Task: estimate the r²SCAN shifted to the HSE06 gap+SOC result for SnBiF7 in P21/c.
Answer: direct optical absorption onset E_onset at 1 μm⁻¹ 5.12 eV, calculated E_onset − Eg 0.09 eV, direct optical absorption onset E_onset at 10 μm⁻¹ 5.52 eV, direct absorption coefficient at 589 nm 0.00 per μm and theoretical maximum power conversion efficiency of a 0.5 μm thick solar cell from direct absorption 0.0 %

Task: estimate the r²SCAN+U shifted to the HSE06 gap result for MnBaF4 in Cmc21.
Answer: direct optical absorption onset E_onset at 1 μm⁻¹ 6.43 eV, calculated E_onset − Eg 1.17 eV, direct optical absorption onset E_onset at 10 μm⁻¹ 7.35 eV, direct absorption coefficient at 589 nm 0.00 per μm and theoretical maximum power conversion efficiency of a 0.5 μm thick solar cell from direct absorption 0.0 %

Task: estimate the r²SCAN+rVV10 shifted to the HSE06 gap result for VSbO2F6 in P-1.
Answer: direct optical absorption onset E_onset at 1 μm⁻¹ 5.08 eV, calculated E_onset − Eg 0.29 eV, direct optical absorption onset E_onset at 10 μm⁻¹ 5.10 eV, direct absorption coefficient at 589 nm 0.00 per μm and theoretical maximum power conversion efficiency of a 0.5 μm thick solar cell from direct absorption 0.0 %

Task: estimate the r²SCAN shifted to the HSE06 gap+SOC result for alpha-UNa2O4.
Answer: direct optical absorption onset E_onset at 1 μm⁻¹ 3.68 eV, calculated E_onset − Eg 0.11 eV, direct optical absorption onset E_onset at 10 μm⁻¹ 4.52 eV, direct absorption coefficient at 589 nm 0.00 per μm and theoretical maximum power conversion efficiency of a 0.5 μm thick solar cell from direct absorption 0.6 %

Task: estimate the r²SCAN shifted to the HSE06 gap result for NbTaMgRa3O9 in P3m1.
Answer: direct optical absorption onset E_onset at 1 μm⁻¹ 4.75 eV, calculated E_onset − Eg 0.18 eV, direct optical absorption onset E_onset at 10 μm⁻¹ 4.99 eV, direct absorption coefficient at 589 nm 0.00 per μm and theoretical maximum power conversion efficiency of a 0.5 μm thick solar cell from direct absorption 0.0 %

Q: What does r²SCAN+rVV10 shifted to the HSE06 gap give for YPbKCl6 in P-31c?
A: The direct optical absorption onset E_onset at 1 μm⁻¹ is 5.70 eV, the calculated E_onset − Eg is 0.12 eV, the direct optical absorption onset E_onset at 10 μm⁻¹ is 5.73 eV, the direct absorption coefficient at 589 nm is 0.00 per μm and the theoretical maximum power conversion efficiency of a 0.5 μm thick solar cell from direct absorption is 0.0 %.

Q: What does r²SCAN+rVV10 shifted to the HSE06 gap give for C18H15N3O4 in P-1?
A: The direct optical absorption onset E_onset at 1 μm⁻¹ is 3.43 eV, the calculated E_onset − Eg is 0.01 eV, the direct optical absorption onset E_onset at 10 μm⁻¹ is 3.61 eV, the direct absorption coefficient at 589 nm is 0.00 per μm and the theoretical maximum power conversion efficiency of a 0.5 μm thick solar cell from direct absorption is 1.5 %.

Q: What does r²SCAN shifted to the HSE06 gap give for SrCuSi4O10 in P4/ncc?
A: The direct optical absorption onset E_onset at 1 μm⁻¹ is 5.38 eV, the calculated E_onset − Eg is 0.68 eV, the direct optical absorption onset E_onset at 10 μm⁻¹ is 6.38 eV, the direct absorption coefficient at 589 nm is 0.00 per μm and the theoretical maximum power conversion efficiency of a 0.5 μm thick solar cell from direct absorption is 0.0 %.